Calculations on orthorhombic Ti3IrO [Cmcm] (element: O) with r²SCAN, with a core hole yield a mean O 1s core-level binding energy from core-hole calculations of 532.16 eV and a range of O 1s core-level binding energies across sites of 0.00 eV.